DFT results

- Ba$_2$MgSi$_2$O$_7$ in C2/c, nitrogen-on-oxygen substitution, site 4e at 0 0.33 0.25, in the growth that favours it most: r2SCAN with HSE06 band edges formation energy with Fermi level at valence band top (charge +1) 1.11 eV, formation energy with Fermi level at valence band top (charge 0) 2.08 eV, formation energy with Fermi level at valence band top (charge -1) 4.46 eV
- RhPt$_3$ in Pm-3m: r²SCAN lowest optical phonon at the zone centre (negative if imaginary) 127.8 cm⁻¹
- Tl$_3$BiO$_3$ in P2$_1$/m: r2SCAN+rVV10 nearest neighbours (Bi–O) 2.16 Å, nearest neighbours (Tl–O) 2.38 Å
- Ta3Sb(PO4)6 in R3: r²SCAN highest polar longitudinal frequency 1250 cm-1